Calculated properties

monoclinic AuInTe₂(1 0 0) surface [P2₁] (13.7 Å thick) was studied in optB88-vdW, where its surface ionization potential (IP) equals 5.24 eV.

tetragonal MgCo₄P₂ [P4₂/mnm] was studied in r²SCAN, where its magnetic moment per atom equals 0.00 μ_B/atom.

Within r²SCAN+rVV10, tetragonal Ag₂CuAsSe₄(0 0 1) surface [I4̄] (outermost layer half a plane of AgCu, subsurface 2 Se) is found to have a surface energy averaged over both terminations of 0.54 J m⁻² and a mean tensile surface stress averaged over in-plane directions of 0.4 N/m.

3R-MoTe2 [R3m] was studied in r²SCAN+rVV10 and r²SCAN (remark: signs depend on the cell's orientation), where its piezoelectric charge coefficient d15 equals 0.4 pC/N, its piezoelectric charge coefficient d22 equals -6.5 pC/N, its piezoelectric charge coefficient d31 equals -0.3 pC/N and its piezoelectric charge coefficient d33 equals 3.2 pC/N.